Calculated properties

## rhombohedral Li5Ta5W3O24 (R3)
r2SCAN, for one domain at 0 K results
size of the longitudinal piezoelectric coefficient d along c: 8.7 pC/N

## monoclinic Zn2(NH2)Br3 (Pc)
r2SCAN+rVV10, for one domain at 0 K results
size of the longitudinal piezoelectric coefficient d along c: 8.1 pC/N

## orthorhombic ZrSnO4 (Pnc2)
r2SCAN, for one domain at 0 K results
size of the longitudinal piezoelectric coefficient d along c: 3.6 pC/N

## monoclinic CaGeP2S6 (Pc)
r2SCAN, for one domain at 0 K results
size of the longitudinal piezoelectric coefficient d along c: 5.7 pC/N